{"formula": "KBiO2", "sg": "R-3m", "xc": "r²SCAN+D3(BJ)", "unit cell volume (hexagonal axes) [Å³]": 205.7, "number of formula units Z": 3, "volume per atom [Å³]": 17.14}
{"formula": "alpha-Mg3Sb2", "xc": "HSEsol", "cell volume V [Å³]": 127.8, "number of atoms in the cell": 5}